First-principles data

## ordered CdS0.5Se0.5 (P4/mmm)
PET-OMAD-S (machine-learned potential) results
conventional cell volume: 84.33 Å³
number of atoms in the cell: 4

## ZrTi2TaN4 (P2/m)
r²SCAN results
conventional cell volume (8 atoms): 83.36 Å³